DFT results

* Nb₂CaBaO₆ (P4/mmm): MACE-MPA-0 (machine-learned potential) unit cell volume 137.1 Å³, number of atoms in the cell 10
* ordered GaP₀.₄As₀.₆ (Cm): LDA unit cell volume (20 atoms) 427.0 Å³, volume per atom 21.35 Å³
* Ba₃GeO₅ (P-43m): PBEsol unit cell volume (9 atoms) 168.8 Å³
* Pb3SnS4 (P4/mmm): PET-OMAD-S (machine-learned potential) unit cell volume 201.7 Å³, number of formula units Z 1, volume per atom 25.22 Å³
* NbC (P-6m2): PET-OMat-S (machine-learned potential) unit cell volume 23.51 Å³, number of formula units Z 1
* InGa2NAs2 (Imm2): LDA unit cell volume (12 atoms) 234.5 Å³, volume per atom 19.54 Å³
* MoSc₁₆Bi₁₅S₄₈ (R3): r²SCAN unit cell volume (hexagonal axes) 5698 Å³, number of atoms in the cell 240, volume per atom 23.74 Å³
* Ruddlesden–Popper Ti₂Sr₃O₇: r²SCAN unit cell volume (Z = 2) 309.8 Å³
* Co2Al2Cr7S16 (R3m): r²SCAN unit cell volume (hexagonal axes, 81 atoms) 1439 Å³
* BeTe (F-43m): r²SCAN unit cell volume (Z = 4) 181.6 Å³
* ordered Ta₀.₅Nb₀.₅N (P-6m2): PET-OMAD-S (machine-learned potential) unit cell volume (4 atoms) 41.76 Å³
* ZrNb3C4 (Pm-3m): PBEsol unit cell volume 91.05 Å³, number of formula units Z 1
* Mn₂Cs₃F₉ (C2): r2SCAN+U+rVV10 unit cell volume 509.3 Å³, number of formula units Z 2
* In₂Ni₄Ti₄SbAs (I-4): PBEsol unit cell volume 390.1 Å³, number of formula units Z 2
* GaRhNbLi (F-43m): MS-B86bl unit cell volume (Z = 4) 227.5 Å³, volume per atom 14.22 Å³
* Ga₂PSb (R3m): HSE06 unit cell volume (hexagonal axes) 587.9 Å³, number of formula units Z 6, volume per atom 24.49 Å³
* CaCl₂ (Fm-3m): PBE unit cell volume 302.3 Å³, number of formula units Z 4
* Ba2GaO3Cl (P4/nmm): MACE-MPA-0 (machine-learned potential) unit cell volume 259.7 Å³, number of formula units Z 2, volume per atom 18.55 Å³
* Na2TlGaF6 (R3): r²SCAN unit cell volume (hexagonal axes, Z = 3) 444.9 Å³
* Ni₂BaP₂ (I4/mmm): r²SCAN unit cell volume 183.5 Å³, number of atoms in the cell 10, volume per atom 18.35 Å³
* Ir₃RhEu₂ (R-3m): r²SCAN unit cell volume (hexagonal axes, 18 atoms) 330.5 Å³, volume per atom 18.36 Å³
* MgSrO₄ (C2): PBEsol unit cell volume (Z = 2) 145.2 Å³
* GaBiIn₂O₆ (R3): WC unit cell volume (hexagonal axes, 30 atoms) 385.3 Å³, volume per atom 12.84 Å³
* NbV₅Ta (P-1): PBEsol unit cell volume (14 atoms) 201.0 Å³